We ran r2SCAN+rVV10 on Y$_2$ScSb$_3$ [C2/m] and found that its yttrium 4d density of states at the Fermi energy per eV per yttrium atom is 0.15, its scandium 3d density of states at the Fermi energy per eV per scandium atom is 0.16, its antimony 5s density of states at the Fermi energy per eV per antimony atom is 0.001 and its antimony 5p density of states at the Fermi energy per eV per antimony atom is 0.084. When a film of tetragonal MnF$_2$(100) on tetragonal AlInP$_2$(112) [zincblende (110)] is calculated with r2SCAN+rVV10 with HSE06 band edges, the VBM of the film relative to the substrate is -1.56 eV and the CBM of the film relative to the substrate is 1.07 eV. We ran r²SCAN on Mg2AgZnGa [P21/m] and found that its principal component of the electric field gradient at the gallium site is -3.74 ×10²¹ V/m², its quadrupole asymmetry parameter for gallium is 0.37, its unsigned quadrupole coupling constant (QCC) of Ga is 15.5 MHz and its highest pure quadrupole resonance frequency of gallium is 7.90 MHz. When Mg$_3$Au$_4$Ga [P4/mmm] is calculated with r²SCAN, the elastic modulus c$_{11}$ is 150 GPa, the elastic modulus c$_{12}$ is 51.1 GPa, the elastic modulus c$_{13}$ is 89.8 GPa, the elastic modulus c$_{33}$ is 112 GPa, the elastic modulus c$_{44}$ is 47.5 GPa and the elastic modulus c$_{66}$ is 9.7 GPa. We ran r²SCAN on LaBiO$_2$S [P3m1] (remark: has imaginary modes) and found that its maximum imaginary frequency in the phonon spectrum (given as negative) is -30 cm^-1, its maximum phonon wavenumber is 507 cm^-1 and its ω$_{LO}$,max at Γ is 506 cm^-1. We ran r2SCAN+U on ZnMn2(PO4)2 [C2/c] and found that its V/N is 11.6 Å^3/atom. When RbLiMnTe2 [I-4m2] is calculated with r2SCAN + spin-orbit coupling, the magnetocrystalline anisotropy coefficient is 0.11 MJ/m³ and the magnetocrystalline energy is 0.10 meV per magnetic atom. We ran r2SCAN+rVV10 on amorphous Si52Al24B24 oxide (remark: a learned potential made the glass) and found that its density ρ is 2.222 g cm⁻³, its Young's modulus of elasticity is 56.461 GPa, its ⟨CN_cation⟩ is 3.800, its mean bond distance is 1.609 Å and its energy of formation from the elements is -2.891 eV/atom. When Y$_2$CoSnO$_6$ [P2$_1$/c] is calculated with r2SCAN+U+rVV10, the ΔE$_f$ is -2.85 eV/atom. When Sr$_4$BiTe$_3$ [Pm$\bar{3}$m] is calculated with r2SCAN+rVV10, the magnetization is 0.005 T and the spin polarization P at the Fermi energy is -5 %. When Ca$_2$Au$_3$Si [Cm] is calculated with r²SCAN, the N(E$_F$) including spin-orbit coupling is 0.38 per eV per atom. When CrNi$_6$Cu [P4/mmm] is calculated with r²SCAN, the V/N is 10.8 Å^3/atom. When Y$_2$Au$_3$Ga$_4$Al [P$\bar{4}$m2] is calculated with r²SCAN, the principal component of the electric field gradient at the yttrium site is 5.24 ×10²¹ V/m², the quadrupole asymmetry parameter for yttrium is 0.14, the principal component of the electric field gradient at the aluminum site is -1.50 ×10²¹ V/m², the quadrupole asymmetry parameter for aluminum is 0.00, the unsigned quadrupole coupling constant (QCC) of Al is 5.33 MHz and the highest pure quadrupole resonance frequency of aluminum is 1.60 MHz. We ran r2SCAN+rVV10 on pyrite-type CuS$_2$(100) on top of hexagonal Ru(0001), lattice match 2 and found that its work of separation is 2.85 J m-2, its minimum distance across the interface d$_{min}$ is 2.25 Å and its contact potential difference is 0.0886 eV. We ran r²SCAN on MnFeRuSn [I$\bar{4}$m2] and found that its largest site-resolved magnetic moment is 3.72 Bohr magnetons, its magnetization is 0.00 T, its absolute value of the spin polarization at E$_F$ is 0.00 % and its magnetic energy difference ΔE = E$_{other}$ − E$_{FM}$ (lowest-energy other order) is -73 meV per magnetic atom. We ran r²SCAN on Ag$_5$Cu$_3$ [I4mm] (uniaxial [100] strain of -3%) and found that its lattice parameter c is 15.48 Å, its density ρ is 10.05 g cm⁻³, its mean NN distance is 2.647 Å, its shortest Ag–X distance (X in the first shell) is 2.588 Å, its largest Ag–ligand distance in the first coordination shell is 2.974 Å and its mean ε$_{trans}$ is 1.315 %.